Simulation summary

| Formula | Space group | System | Method | Result |
|---|---|---|---|---|
| rhombohedral GeSbSe₃ | R3̄ | same cell size and shape as SiSbSe₃ | rVV10 | average nearest-neighbor distance ⟨dNN⟩ 2.529 Å; avg. NN distance at the Ge site (4 neighbors) 2.426 Å |
| trigonal Al₂SrH₂ | P3̄m1 | same cell size and shape as SrGa₂H₂ | GGA-PBEsol | average nearest-neighbor distance ⟨dNN⟩ 1.884 Å; average distance from the Al site to the atoms in its nearest-neighbour shell 1.720 Å |
| rhombohedral In₄HgP₄S | R3m | (112̄0) surface plane, 8.3 Å thick film | HSE | average nearest-neighbor distance ⟨dNN⟩ 2.490 Å; height difference between the highest and lowest nuclei in the film 6.826 Å; minimum nearest-neighbour distance 2.419 Å |
| monoclinic Nb₁₀Ta | C2/m | under biaxial strain of +1.5% in the (001) plane, other dimensions fixed | r²SCAN | average nearest-neighbor distance ⟨dNN⟩ 2.876 Å; d_min(Nb–first shell) 2.869 Å; largest Nb–ligand distance in the first coordination shell 2.907 Å |